Calculated properties

compound, space group, system, functional, remark, result, lab value
W2MoTe4S2, P3m1, -, r2SCAN+rVV10, -, imaginary part of the interband dielectric function at 0.5 eV 0.03; imaginary part of the interband dielectric function at 0.75 eV 0.02; imaginary part of the interband dielectric function at 1 eV 0.04; imaginary part of the interband dielectric function at 1.25 eV 0.59; imaginary part of the interband dielectric function at 1.5 eV 6.1; imaginary part of the interband dielectric function at 2 eV 11, -
Nb2BAs, P63/mmc, -, r2SCAN, -, reflectance (λ = 450 nm) 46 %; reflectance (λ = 550 nm) 44 %; reflectance (λ = 633 nm) 48 %; reflectance (λ = 650 nm) 49 %, -
Ti3Pt2PdGa2Al, Amm2, -, PBEsol, -, formation energy from the elements -0.82 eV per atom, -
Zn3S2Te, "I-4m2, #119", ε_biax = +3.6% in the (001) plane, PBEsol, -, average volume per atom 22.4 Å3/atom, -
Nb2RuPd, "P4/mmm, #123", -, r2SCAN, -, mean Bader atomic volume of niobium 13.9 Å^3; mean Bader atomic volume of ruthenium 18.1 Å^3; mean Bader atomic volume of palladium 17.6 Å^3, -
SrCa3O4, "Pm-3m, #221", Li_Sr, r2SCAN with HSE06 band edges, further charges may be stable, number of unpaired electrons (q = 0) 1; number of unpaired electrons (q = -1) 0.00, -
Ba2TeS, "Pmmn, #59", -, HSE06, -, calculated E_g (direct) 2.36 eV; calculated fundamental gap including spin–orbit effects 2.11 eV; calculated min. direct gap (incl. SOC) 2.15 eV, -
La2RhAgC, P4/mmm, -, r2SCAN, -, density of states at the Fermi level 0.38 per eV per atom, -
NdBi2O4Cl, "P4/mmm, #123", "(114) face, outermost layer BiO2, subsurface NdCl", r2SCAN, -, outward relaxation of surface Bi atoms relative to the slab center 0.01 Å; outward relaxation of surface O atoms relative to the slab center -0.10 Å, -
LuFe2O4, "Pm, #6", -, r2SCAN+U, -, electron DOS effective mass 10 m0; N_c at 300 K 8.2e+20 per cm³; spacing of the two lowest conduction bands in the spin channel of the CBM 0.05 eV; hole effective mass 6.2 m0; density-of-states mass m_d* for holes 10 m0; hole effective density of states (Nv) at 300 K 8e+20 per cm³, -
Nb2Ni9Au, P4/mmm, -, r2SCAN, -, N_4d(E_F) of Nb in states/(eV·Nb atom) 0.20; N_3d(E_F) of Ni in states/(eV·Ni atom) 0.23; N_5d(E_F) of Au in states/(eV·Au atom) 0.22, -
wurtzite-stannite Cu2MgSiS4, -, -, "strained cells' levels (r2SCAN, without spin-orbit coupling)", -, electron DP constant 5.1 eV, -
Na4Ce3TbS8, "R-3m, #166", -, r2SCAN, -, E above hull 4 meV/atom; crystal density 3.95 g/cm3; net magnetic moment excluding Tb 4f moments 3 μB per formula unit, -
Na2Zn2O3, "P4_32_12, #96", -, r2SCAN, -, constant-volume specific heat capacity at 298 K 0.656 J/(g K), -
CuSeO4, "C2/c, #15", -, HSE06, -, size of the largest magnetic moment inside any copper atomic sphere 0.76 Bohr magnetons, "CuSeO4 (Pnma): ordered moment = 0.9 μB (for Cu, 7.2 K)"
TlFeSe2, C2/m, -, r2SCAN+rVV10, -, electron effective mass m* 2.60 m0, -
Mo(110) on rock salt-type HfN(110), -, -, r2SCAN+rVV10, -, work of separation W_sep 4.16 J/m²; work of adhesion W_ad (at most 2γ_metal) 4.16 J/m²; θ_c 77 °; interface spacing 2.22 Å, -
Cu2HgSiTe2Se2, "Fmm2, #42", -, r2SCAN+rVV10, -, largest principal value of the r2SCAN BTE lattice thermal conductivity tensor at 300 K 1.05 W/mK, -
HfZrTiNi3PdAs4, Pm, -, r2SCAN, -, zz component of the Hf electric-field-gradient tensor in its principal axis system -8.70 ×10²¹ V/m²; EFG asymmetry parameter η at the Hf site 0.01; magnitude of the Hf quadrupole coupling constant 709 MHz; highest pure quadrupole resonance frequency of hafnium 152 MHz; zz component of the Zr electric-field-gradient tensor in its principal axis system -4.24 ×10²¹ V/m²; EFG asymmetry parameter η at the Zr site 0.24, -
LaPtAl2Si, "I4mm, #107", -, r2SCAN, -, shear elastic modulus 64.6 GPa; elastic modulus 161 GPa; lateral contraction ratio ν 0.25; crystal density 7.08 g/cm3; inverse volume compressibility 106 GPa; universal anisotropy 0.05, -
Zn4Ga7O4N7HF, "Pmn2_1, #31", (010) face, r2SCAN+rVV10, -, surface electron affinity at the semilocal level 5.85 eV; semilocal ionisation potential IP = E_vac − E_V 7.41 eV, -
AgCd2AlSe4, "I-42m, #121", at T = 300 K, r2SCAN+rVV10, -, "a-axis lattice thermal conductivity 1.6 W/mK; κ_L,b 1.6 W/mK; lattice thermal conductivity along [001] 1.7 W/mK", -
Sc6AlN7, "Immm, #71", ε_biax = -1.6% in the (001) plane, PBEsol, -, lowest optical phonon frequency at Γ (imaginary shown as negative) 150.0 cm-1, -
hexagonal Ti2AlC(0001)/cubic LaNi2(111), -, -, r2SCAN+rVV10, -, shortest film–substrate distance 2.70 Å; Φ(Ti2AlC) − Φ(LaNi2) 1.35 eV, -
orthorhombic-II HfO2, -, at T = 600 K, r2SCAN, -, median phonon mean free path for heat conduction 3.7 nm; median phonon group velocity (heat-carrying modes) 2.6 km s⁻¹; median lifetime of the phonons responsible for heat conduction 1.7 ps, -
Li4SeO5, "C2/c, #15", at T = 600 K, r2SCAN, -, "a-axis lattice thermal conductivity 5.3 W/mK; κ_L,b 3.1 W/mK; lattice thermal conductivity along [001] 3.8 W/mK", -
K2Au2SnS4, "P-1, #2", r2SCAN+rVV10 optimized structure, HSE06, -, calculated E_gap 2.67 eV, band gap = 2.75 eV (triclinic)
Ga8SbAs7, Pmm2, -, HSE06, -, calculated fundamental gap including spin–orbit effects 0.79 eV, -
Mg3Fe2H14, "P-4, #81", -, r2SCAN, -, average volume per atom 7.0 Å3/atom, -
β-Si3N4, -, Au_i, r2SCAN with HSE06 band edges, -, photoluminescence linewidth at 300 K for recombination of a valence-band hole with the defect in charge state 0 0.65 eV, -
(C4H4N2)(C2I2F4), "P-1, #2", -, r2SCAN+rVV10, -, elastic constant C44 9.8 GPa; elastic constant C55 7.5 GPa; elastic constant C66 12.4 GPa; elastic constant C14 -5.0 GPa; elastic constant C15 -5.7 GPa; elastic constant C16 4.7 GPa, -
ThPt2Si2, "P4/nmm, #129", -, r2SCAN, -, average partial charge on thorium by Bader partitioning 1.96 e; average partial charge on platinum by Bader partitioning -1.74 e; average partial charge on silicon by Bader partitioning 0.76 e, -